Simulation summary

At the r²SCAN level, Ga3O3(AsO4) (No. 160) shows a highest polar LO phonon frequency of 1007 cm^-1.
According to r2SCAN and r2SCAN+rVV10, C12H12Br2CdN2O2 (No. 2) has a highest polar LO phonon frequency of 3199 cm^-1.
At the r2SCAN and HSE06 level, Cu(PF6)F (No. 74) shows a highest polar LO phonon frequency of 990 cm^-1.
According to r2SCAN+U and HSE06, BaMn2O3 (No. 71) has a highest polar LO phonon frequency of 581 cm^-1.